Simulation summary

| compound | space group | method | result |
|---|---|---|---|
| rhombohedral LaInTe$_{2}$ | R-3m | HSE06 hybrid DFT | conventional cell volume (hexagonal axes) 450.1 Å³; number of formula units Z 3; volume per atom 37.51 Å³ |
| cubic NiAgAs | F-43m | PET-OMat-S (machine-learned potential) | conventional cell volume (12 atoms) 201.4 Å³ |
| Fr2Na3Cl5 | C2/m | r2SCAN meta-GGA | unit-cell volume 623.2 Å³; number of formula units Z 2; volume per atom 31.16 Å³ |
| orthorhombic IrAl$_{2}$ | Immm | MACE-MPA-0 (machine-learned potential) | unit cell volume 85.17 Å³; number of atoms in the cell 6 |
| tetragonal BaBeF$_{4}$ (barium tetrafluoroberyllate) | I4$_{1}$/a | r2SCAN0 | volume of the conventional unit cell (Z = 4) 331.4 Å³ |
| orthorhombic AcTaO$_{4}$ | Cmc2$_{1}$ | HSE06 hybrid DFT | unit-cell volume (24 atoms) 340.8 Å³ |
| monoclinic CsAgO$_{2}$ | C2/c | HSE06 hybrid DFT | unit cell volume 399.1 Å³; number of formula units Z 4 |
| double perovskite calcium orthotellurate | - | r2SCAN meta-GGA | unit cell volume (20 atoms) 259.6 Å³ |
| orthorhombic Cs$_{2}$GeI$_{4}$ | Fmm2 | r2SCAN+rVV10 | conventional cell volume (28 atoms) 1296 Å³ |
| monoclinic La$_{4}$IrO$_{7}$ | C2/m | r2SCAN meta-GGA | volume of the conventional unit cell (24 atoms) 372.2 Å³; volume per atom 15.51 Å³ |
| Ti4C2SeS | P-6m2 | r2SCAN meta-GGA | unit cell volume 103.5 Å³; number of formula units Z 1; volume per atom 12.94 Å³ |
| orthorhombic Sc$_{2}$SiS | Cmcm | r2SCAN meta-GGA | cell volume 286.6 Å³; number of atoms in the cell 16 |
| trigonal Pt$_{2}$SSe$_{2}$Te | P3m1 | rev-vdW-DF2 | volume of the unit cell 130.8 Å³; number of formula units Z 1; volume per atom 21.79 Å³ |
| monoclinic Au$_{2}$CdSiSeTe$_{3}$ | Cm | DFT-LDA | unit cell volume 445.3 Å³; number of formula units Z 2 |
| hexagonal Fe$_{3}$Ge | P6$_{3}$/mmc | DFT-LDA | unit-cell volume (Z = 2) 85.84 Å³ |
| cubic Hf$_{3}$GeO$_{8}$ | P-43m | DFT (PBE) | unit cell volume 131.0 Å³; number of atoms in the cell 12 |